Calculated properties

CHGNet 0.3.0 (machine-learned potential) gives GaO6Y3 in R3, #146 a unit-cell volume (hexagonal axes, Z = 3) of 405.5 Å³.
PET-MAD-S 1.6 (machine-learned potential) predicts that S5TaV in C2/m, #12 has a volume of the conventional unit cell of 773.3 Å³ and a number of atoms in the cell of 28.
PBE gives hexagonal diamond Sn a unit cell volume of 148.8 Å³ and a number of atoms in the cell of 4.
PBEsol predicts that AcAl4 in I4/mmm, #139 has a cell volume V of 218.9 Å³ and a number of atoms in the cell of 10.
r2SCAN+D4 gives ErPdBi in F-43m a volume of the unit cell (12 atoms) of 289.4 Å³.
r2SCAN predicts that SrCa(O2)2 in P4/mmm has a conventional cell volume of 77.94 Å³ and a number of atoms in the cell of 6.
HSE06 gives BiF2Pb2SbZn2 in P4mm, #99 a volume of the unit cell of 179.8 Å³ and a number of formula units Z of 1.
HSE06+D3 predicts that AlBr2Cl4Lu in P1, #1 has a unit cell volume (Z = 1) of 225.7 Å³.
r2SCAN predicts that AuGaIn2O6 in P-1, #2 has a unit cell volume (Z = 1) of 115.6 Å³.
Stillinger-Weber (force field) predicts that Hg8S6SeTe in Pm, #6 has a volume of the unit cell of 422.8 Å³ and a number of atoms in the cell of 16.
HSE06+D3(BJ) predicts that C7H8N2O2 in P-1, #2 has a volume of the unit cell of 364.8 Å³, a number of atoms in the cell of 38 and a volume per atom of 9.601 Å³.
PBE predicts that Ni9In3C in P4/mmm has a unit-cell volume of 163.4 Å³, a number of atoms in the cell of 13 and a volume per atom of 12.57 Å³.
EAM (force field) gives WTaAl10 in P312 a unit-cell volume of 202.2 Å³, a number of formula units Z of 1 and a volume per atom of 16.85 Å³.
r2SCAN+D4 gives alpha-O2Pt in P-3m1, #164 a volume of the unit cell of 34.77 Å³ and a number of formula units Z of 1.
PBEsol gives Ge2LaPdPt in C2, #5 a unit cell volume of 571.9 Å³ and a number of atoms in the cell of 30.
PBEsol predicts that CN2Ti2V in I4/mmm, #139 has a volume of the conventional unit cell of 109.7 Å³, a number of atoms in the cell of 12 and a volume per atom of 9.139 Å³.
LAK gives CsLuS2 in R-3m, #166 a volume of the conventional unit cell (hexagonal axes, 12 atoms) of 343.3 Å³.
r2SCAN+rVV10 gives Br6CuU in C2, #5 a unit cell volume of 495.0 Å³ and a number of atoms in the cell of 16.
r2SCAN predicts that S2SeY2 in Immm, #71 has a unit cell volume (10 atoms) of 276.3 Å³.
r2SCAN+rVV10 gives Ag3Ba2Bi4Mg in P-4m2, #115 a unit cell volume (10 atoms) of 293.6 Å³.
r2SCAN gives LaRhGa3 in Cmcm a unit cell volume of 389.0 Å³, a number of formula units Z of 4 and a volume per atom of 19.45 Å³.
PBEsol gives O2Ti in Pnma, #62 a volume of the conventional unit cell of 198.6 Å³, a number of formula units Z of 4 and a volume per atom of 16.55 Å³.
PBEsol gives K2AcBiTe4 in P2/m a cell volume (8 atoms) of 305.7 Å³.
r2SCAN predicts that B5PbZr3 in P-3m1, #164 has a cell volume of 232.4 Å³ and a number of atoms in the cell of 18.
vdW-DF-cx gives Cl4Zr in I-42m, #121 a volume of the conventional unit cell of 310.9 Å³ and a number of atoms in the cell of 10.
r2SCAN+U predicts that Ba2C3CeFO9 in P21/m, #11 has a unit cell volume of 433.0 Å³, a number of atoms in the cell of 32 and a volume per atom of 13.53 Å³.
SevenNet-0+D3(BJ) (machine-learned potential) gives CuGaS2 in Ama2 a unit-cell volume (Z = 8) of 590.0 Å³ and a volume per atom of 18.44 Å³.
r2SCAN+U+rVV10 gives Br5K3Mn in I4/mcm, #140 a volume of the unit cell (36 atoms) of 1141 Å³.
r2SCAN predicts that Ac2NNi in Cmcm, #63 has a volume of the unit cell (16 atoms) of 368.2 Å³ and a volume per atom of 23.01 Å³.
r2SCAN gives N12P6SZn4 in I-43m, #217 a volume of the unit cell of 546.5 Å³, a number of atoms in the cell of 46 and a volume per atom of 11.88 Å³.
PBEsol predicts that Ca2NiO6Pt in P-3m1, #164 has a conventional cell volume (10 atoms) of 120.5 Å³.
r2SCAN predicts that O3Ta2 in P4/m, #83 has a volume of the unit cell (15 atoms) of 180.9 Å³ and a volume per atom of 12.06 Å³.